Al2GeS [I-42d], element: Al by r2SCAN+rVV10, harmonic → ω_upper/ω_lower of the lowest phonon gap (r2SCAN, 1 if none) 1.12, DFT-r2SCAN zero point energy 46.0 meV atom⁻¹, lattice vibrational entropy (r2SCAN, T = 298 K) 103.2 J/(mol K), mean vibration frequency of aluminum atoms with the r²SCAN meta-GGA 283 cm^-1, average force constant of the Al atoms from the r2SCAN meta-GGA 147 N/m, square root of the one-axis MSD of aluminum atoms at 0 K calculated with the r²SCAN functional 0.0545 Å